Calculated properties

At the r2SCAN+rVV10 level, a (10-11)-oriented surface of CaAl2Si2-type BaMg2As2 (Mg-terminated, with As beneath) shows a surface energy per unit area of 0.60 J m⁻².
At the DFT (PBEsol) level, a (110)-oriented surface of K2Pd2CoS4 (#69) (7.9 Å film) shows a surface energy per unit area of 0.81 J m⁻².
At the PET-OMat-S (machine-learned potential) level, the (100) surface of CoNbGe2 (P4/nmm) (7.4 Å film) shows a surface energy per unit area of 1.72 J m⁻².
According to r2SCAN meta-GGA, a (101)-oriented surface of Ga24Ge5SiO48 (#10) has a surface energy per unit area of 0.91 J m⁻².
At the r2SCAN meta-GGA level, the (01-15) surface of TaW2B6 (R-3m) shows a surface energy per unit area of 2.36 J m⁻².
At the r2SCAN meta-GGA level, a (001)-oriented surface of LiHSeO3 (#19) (O-terminated, with H beneath) shows a surface energy per unit area of 0.41 J m⁻².
At the r2SCAN meta-GGA level, a (001)-oriented surface of LaHfPd6 (#123) shows a surface energy per unit area of 1.40 J m⁻².
According to HSE03, a (101)-oriented surface of TiPd3Zn2 (#123) (11.0 Å film) (remark: doubtful: it includes the strain energy of another functional's geometry) has a surface energy per unit area of 1.64 J m⁻².
According to r2SCAN meta-GGA, a (010)-oriented surface of FeB (#63) (Fe-terminated, with B beneath) has a surface energy per unit area of 2.42 J m⁻².
At the r2SCAN meta-GGA level, the (0001) surface of Ti8Ga5N4 (P-6m2) shows a surface energy per unit area of 1.38 J m⁻².
According to r2SCAN meta-GGA, a (01-18)-oriented surface of TaV2C2 (#166) has a surface energy per unit area of 2.32 J m⁻².
According to PET-OMAD-S (machine-learned potential), a (110)-oriented surface of AgTeSe4 (#13) (7.9 Å film) has a surface energy per unit area of 0.11 J m⁻².
According to DFT-LDA, a (201)-oriented surface of LaPd3Pt2 (#65) has a surface energy per unit area of 1.80 J m⁻².
At the r2SCAN meta-GGA level, a (210)-oriented surface of NbO(PO4) (#33) shows a surface energy per unit area of 1.20 J m⁻².
According to r2SCAN meta-GGA, a (001)-oriented surface of SrCaPt (#62) (Sr-terminated, with Pt beneath) has a surface energy per unit area of 0.60 J m⁻².
According to r2SCAN meta-GGA, a (100)-oriented surface of ZrMn2B2 (#139) (8.4 Å film) has a surface energy per unit area of 2.44 J m⁻².